1. GdAlO3 perovskite (Pnma, #62): AM05 spin moment of Gd 6.79 μB; vs experimental value: ordered moment 6.1 μB (for Gd, below 0.83 of the Néel temperature, neutron diffraction)